First-principles data

When magnesium metavanadate (C2/m) is calculated with DFT-PBEsol (remark: doubtful), the conventional cell volume (Z = 2) is 236.9 Å³.
We ran DFT-r2SCAN on LiCuS (F-43m) and found that its unit cell volume (Z = 4) is 169.3 Å³ and its volume per atom is 14.11 Å³.
When PbSi$_{5}$C$_{4}$Ge$_{2}$ (P3m1) is calculated with DFT-PBEsol, the unit cell volume (Z = 1) is 174.0 Å³ and the volume per atom is 14.50 Å³.
We ran PET-OMat-S (machine-learned potential) on CoCu$_{3}$ (R-3m) and found that its unit-cell volume (hexagonal axes) is 138.5 Å³ and its number of formula units Z is 3.